formula	space group	functional	Néel temperature excluding 4f moments [K]	MFA critical temperature neglecting the 4f magnetic moments [K]	Curie-Weiss temperature ΘCW (4f moments not included) [K]	magnon band width [meV]	spin-wave velocity along the fastest direction [km/s]	velocity of the slowest spin waves [km/s]
Cu3HoO8Pb2Sr2	P4/mmm	DFT (r2SCAN)	235	396	-330	466	140	3.8